First-principles data

HSE run on double perovskite NaLa2TaO6, +0.75% shear strain between [010] and [100] (remark: without LO-TO splitting) finished: highest zone-center phonon = 750 cm⁻¹
GGA-PBEsol run on Si (elemental silicon) (C2/m, No. 12) (remark: without LO-TO splitting) finished: highest zone-center phonon = 532 cm⁻¹; vs experimental value: Si (diamond, Fd-3m): highest zone-centre phonon = 519.5 cm⁻¹ (Raman)